{"compound": "BiSnSbO6", "space_group": "P-31c, No. 163", "system": "V_Sn center", "method": "r2SCAN with HSE06 band edges", "remark": "further charges may be stable", "emission linewidth at 300 K for electron capture by the -3 charge state [eV]": 0.67}
{"compound": "ferroelectric lithium metatantalate", "system": "V_Li center", "method": "r2SCAN with HSE06 band edges", "remark": "further charges may be stable", "emission linewidth at 300 K for electron capture by the 0 charge state [eV]": 0.74}
{"compound": "K2(OH)Br", "space_group": "P21/m", "system": "Se on Br's site", "method": "r2SCAN with HSE06 band edges", "emission linewidth at 300 K for electron capture by the 0 charge state [eV]": 0.53}
{"compound": "monoclinic gallia", "system": "Cd_Ga center, site 4i at 0.34 0 0.19", "method": "DD-RSH-CAM", "emission linewidth at 300 K for electron capture by the 0 charge state [eV]": 0.72}
{"compound": "Ba2ZnMoO6", "space_group": "Fm-3m", "system": "Zn on Ba's site", "method": "r2SCAN with HSE06 band edges", "emission linewidth at 300 K for electron capture by the +1 charge state [eV]": 0.51}
{"compound": "sphalerite zinc monoselenide", "system": "Co_Zn center", "method": "r2SCAN with HSE06 band edges", "remark": "further charges may be stable", "emission linewidth at 300 K for hole capture by the -1 charge state [eV]": 0.25}
{"compound": "thortveitite-type YDS", "system": "As_Si center", "method": "r2SCAN with HSE06 band edges", "emission linewidth at 300 K for hole capture by the -1 charge state [eV]": 0.79}
{"compound": "pseudocubic Si3P4", "space_group": "P-43m, No. 215", "system": "C_P center", "method": "r2SCAN with HSE06 band edges", "emission linewidth at 300 K for hole capture by the -1 charge state [eV]": 0.25}
{"compound": "rutile (titanium(IV) oxide)", "system": "Al_i center", "method": "r2SCAN with HSE06 band edges", "remark": "further charges may be stable", "emission linewidth at 300 K for hole capture by the +2 charge state [eV]": 0.58}
{"compound": "Sc2(CN2)3", "space_group": "R-3c", "system": "interstitial Sc", "method": "r2SCAN with HSE06 band edges", "remark": "further charges may be stable", "emission linewidth at 300 K for hole capture by the +2 charge state [eV]": 0.54}
{"compound": "La2SiO4Se", "space_group": "Pbcm, No. 57", "system": "V_O center, site 8e at 0.23 0.58 0.03", "method": "r2SCAN with HSE06 band edges", "emission linewidth at 300 K for electron capture by the +2 charge state [eV]": 0.70}
{"compound": "LaV2O6(IO3)", "space_group": "Pbcm, No. 57", "system": "v_O center, site 4d at 0.48 1.0 0.25", "method": "r2SCAN with HSE06 band edges", "emission linewidth at 300 K for electron capture by the +1 charge state [eV]": 0.55}
{"compound": "Ca3InP3", "space_group": "Pnma", "system": "In on P's site, site 4c at 0.05 0.25 0.37", "method": "r2SCAN with HSE06 band edges", "emission linewidth at 300 K for electron capture by the 0 charge state [eV]": 0.30}
{"compound": "Zr3GeO8", "space_group": "I-42m, No. 121", "system": "V_O center, site 8i at 0.21 0.21 0.41", "method": "r2SCAN with HSE06 band edges", "remark": "further charges may be stable", "emission linewidth at 300 K for electron capture by the +1 charge state [eV]": 0.68}
{"compound": "Sc2WO6", "space_group": "P42/mnm, No. 136", "system": "Mg_Sc center", "method": "r2SCAN with HSE06 band edges", "remark": "further charges may be stable", "emission linewidth at 300 K for electron capture by the 0 charge state [eV]": 0.71}
{"compound": "WO2Cl2", "space_group": "Pmc21", "system": "F on O's site, site 2a at 0 0.49 0.48", "method": "r2SCAN+rVV10 with HSE06 band edges", "remark": "further charges may be stable; Its formation energy is below zero at every Fermi level, so either the crystal takes up this defect in bulk, or a competing phase that would limit it isn't listed", "emission linewidth at 300 K for hole capture by the 0 charge state [eV]": 0.46}
{"compound": "Ba2BN2F", "space_group": "Pnma, No. 62", "system": "N_F center", "method": "r2SCAN with HSE06 band edges", "emission linewidth at 300 K for hole capture by the -2 charge state [eV]": 0.50}
{"compound": "cryolite-type sodium hexafluoroscandate", "system": "V_F center, site 4e at 0.15 0.18 0.45", "method": "r2SCAN with HSE06 band edges", "emission linewidth at 300 K for hole capture by the 0 charge state [eV]": 0.87}
{"compound": "δ-germanium disulphide", "system": "F_S center, site 16d at 0 0.25 0.01", "method": "r2SCAN+rVV10 with HSE06 band edges", "emission linewidth at 300 K for electron capture by the +1 charge state [eV]": 0.54}
{"compound": "Cd2SeS", "space_group": "P3m1, No. 156", "system": "S_i center", "method": "r2SCAN+rVV10 with HSE06 band edges", "emission linewidth at 300 K for electron capture by the +1 charge state [eV]": 0.34}
{"compound": "GaAl3P4", "space_group": "P-43m, No. 215", "system": "V_Ga center", "method": "HSE06 hybrid DFT", "emission linewidth at 300 K for hole capture by the -2 charge state [eV]": 0.29}
{"compound": "beta-trigermanium tetranitride", "space_group": "P63/m, No. 176", "system": "Al_Ge center", "method": "r2SCAN with HSE06 band edges", "remark": "further charges may be stable", "emission linewidth at 300 K for electron capture by the 0 charge state [eV]": 0.55}